r2SCAN gives Ca3Sn2PbTe6 in C2/m (+1% isotropic strain within the (001) plane) a theoretical electronic band gap of 0.69 eV.
PBEsol predicts that Ti2TaW5 in C2/m (+4.5% (001) biaxial strain, out-of-plane dimension fixed) has a theoretical electronic band gap of 0.00 eV.
GW (G0W0 from r²SCAN) predicts that brownmillerite Sr2In2O5 in Ima2 has a theoretical electronic band gap of 2.83 eV.
r²SCAN+D3(BJ) predicts that monoclinic As2Se3 in P2_1/c (uniaxial strain ε = -2% along [001]) (remark: doubtful: the k-points may have missed a band edge, or a crossing of bands) has a theoretical electronic band gap of 1.55 eV. Experimentally, unstrained As2Se3 (P21/c) has an optical gap of 2.1 eV (crystalline, absorption energy).